DFT results

monoclinic Ca<sub>2</sub>Y<sub>3</sub>S<sub>6</sub> [C2/m] | r2SCAN | absorption cross section per unit volume of a small sphere in water from 400 to 700 nm: 1.2 μm²/μm³ | absorption cross section per unit volume of a small sphere in water from 700 to 1350 nm: 16 μm²/μm³
tetragonal TaNb<sub>2</sub>O<sub>6</sub> [P4<sub>2</sub>/mnm] | r2SCAN | absorption cross section per unit volume of a small sphere in water from 400 to 700 nm: 11 μm²/μm³ | absorption cross section per unit volume of a small sphere in water from 700 to 1350 nm: 13 μm²/μm³
orthorhombic Ta<sub>6</sub>Nb<sub>5</sub>Rh [Immm] | r2SCAN | absorption cross section per unit volume of a small sphere in water from 400 to 700 nm: 14 μm²/μm³ | absorption cross section per unit volume of a small sphere in water from 700 to 1350 nm: 3.8 μm²/μm³
orthorhombic Zr<sub>2</sub>Cu<sub>2</sub>Ga<sub>3</sub> [Cmcm] | r2SCAN | absorption cross section per unit volume of a small sphere in water from 400 to 700 nm: 16 μm²/μm³ | absorption cross section per unit volume of a small sphere in water from 700 to 1350 nm: 5.1 μm²/μm³
β′-AgZn [Pm-3m] | r2SCAN | absorption cross section per unit volume of a small sphere in water from 400 to 700 nm: 22 μm²/μm³ | absorption cross section per unit volume of a small sphere in water from 700 to 1350 nm: 0.49 μm²/μm³
monoclinic Ac<sub>3</sub>Al<sub>4</sub>Sn<sub>2</sub> [C2/m] | r2SCAN | absorption cross section per unit volume of a small sphere in water from 400 to 700 nm: 15 μm²/μm³ | absorption cross section per unit volume of a small sphere in water from 700 to 1350 nm: 4.1 μm²/μm³
monoclinic Ca<sub>2</sub>Ge<sub>2</sub>Si [C2/m] | r2SCAN | absorption cross section per unit volume of a small sphere in water from 400 to 700 nm: 12 μm²/μm³ | absorption cross section per unit volume of a small sphere in water from 700 to 1350 nm: 5.9 μm²/μm³
Zr2W2C3 [C2/m] | r2SCAN | absorption cross section per unit volume of a small sphere in water from 400 to 700 nm: 13 μm²/μm³ | absorption cross section per unit volume of a small sphere in water from 700 to 1350 nm: 5.9 μm²/μm³
orthorhombic Pd<sub>8</sub>Sn<sub>2</sub>S [Immm] | r2SCAN | absorption cross section per unit volume of a small sphere in water from 400 to 700 nm: 20 μm²/μm³ | absorption cross section per unit volume of a small sphere in water from 700 to 1350 nm: 5.3 μm²/μm³
Sr2Pd4Sb3As [P-4m2] | r2SCAN | absorption cross section per unit volume of a small sphere in water from 400 to 700 nm: 33 μm²/μm³ | absorption cross section per unit volume of a small sphere in water from 700 to 1350 nm: 5.5 μm²/μm³
Zr4InAsN2 [P-6m2] | r2SCAN | absorption cross section per unit volume of a small sphere in water from 400 to 700 nm: 15 μm²/μm³ | absorption cross section per unit volume of a small sphere in water from 700 to 1350 nm: 5.1 μm²/μm³
tetragonal W<sub>2</sub>MnB<sub>2</sub> [P4/mbm] | r2SCAN | absorption cross section per unit volume of a small sphere in water from 400 to 700 nm: 13 μm²/μm³ | absorption cross section per unit volume of a small sphere in water from 700 to 1350 nm: 4.0 μm²/μm³
rhombohedral Ba<sub>2</sub>Sr<sub>3</sub>Al<sub>9</sub> [R-3m] | r2SCAN | absorption cross section per unit volume of a small sphere in water from 400 to 700 nm: 14 μm²/μm³ | absorption cross section per unit volume of a small sphere in water from 700 to 1350 nm: 5.3 μm²/μm³
hexagonal CaAu<sub>3</sub>Ga<sub>2</sub> [P6<sub>3</sub>/mmc] | r2SCAN | absorption cross section per unit volume of a small sphere in water from 400 to 700 nm: 16 μm²/μm³ | absorption cross section per unit volume of a small sphere in water from 700 to 1350 nm: 4.5 μm²/μm³
Sc2CuGe2 [P4/mbm] | r2SCAN | absorption cross section per unit volume of a small sphere in water from 400 to 700 nm: 14 μm²/μm³ | absorption cross section per unit volume of a small sphere in water from 700 to 1350 nm: 6.6 μm²/μm³
rhombohedral Y<sub>2</sub>Pd<sub>6</sub>Si [R-3m] | r2SCAN | absorption cross section per unit volume of a small sphere in water from 400 to 700 nm: 16 μm²/μm³ | absorption cross section per unit volume of a small sphere in water from 700 to 1350 nm: 6.2 μm²/μm³